Computed values

1. K2GeF2Cl4 (I4/mmm, tetragonal): r2SCAN meta-GGA unit cell volume (Z = 2) 418.4 Å³